Calculated properties

Within r2SCAN, Rb2Li4PSb in Pmm2 is found to have a hole mass (harmonic mean over directions) of 0.418 m_e.

Within r2SCAN, HfB12 in Fm-3m, #225 (temperature: 600 K) is found to have a frequency below which heat is carried (50%) of 438 cm-1 and a frequency below which heat is carried (90%) of 695 cm-1.